Calculated properties

[DD-r2SCANH] GaAl2N2As (space group P2_1, #4): calculated band gap = 3.46 eV
[r2SCAN meta-GGA] Sc2PtZn (space group P4/mmm): calculated band gap = 0.00 eV
[HSE06+D3(BJ)] TlSiS3 (space group P-31m, #162), ε_biax = +0.5% in the (0001) plane: calculated band gap = 0.96 eV
[r2SCAN+U+rVV10] TiBr2Cl (space group Amm2, #38): calculated band gap = 1.57 eV